Task: estimate the HSE06+BSE result for Al3GaO6 [Pc] (+2% uniaxial strain along [010], other dimensions held).
Answer: RI at 589 nm (incl. excitons) 1.930

Q: What does HSE06+BSE give for TlKI2 [R3m, rhombohedral]?
A: The RI at 589 nm (incl. excitons) is 2.315.

Task: estimate the HSE06+BSE result for LiYO2 [P63/mmc, hexagonal].
Answer: RI at 589 nm (incl. excitons) 1.990

Task: estimate the HSE06+BSE result for Zn2ScSbO6 [R3, rhombohedral] (under uniaxial strain of +1.2% in the [0001] direction).
Answer: RI at 589 nm (incl. excitons) 2.061

Q: What does HSE06+BSE give for AlBN2 [R3m, rhombohedral] (P = 6 GPa)?
A: The RI at 589 nm (incl. excitons) is 2.255.

Task: estimate the HSE06+BSE result for Ba2CdO3 [P-3m1].
Answer: RI at 589 nm (incl. excitons) 2.349

Task: estimate the HSE06+BSE result for NaLi3Be2S4 [Cm] (at 8 GPa).
Answer: RI at 589 nm (incl. excitons) 2.392

Task: estimate the HSE06+BSE result for Ti2Sc2O7 [Fd-3m, cubic].
Answer: RI at 589 nm (incl. excitons) 2.432

Task: estimate the HSE06+BSE result for Al2MgS4 [P-42m, tetragonal].
Answer: RI at 589 nm (incl. excitons) 2.268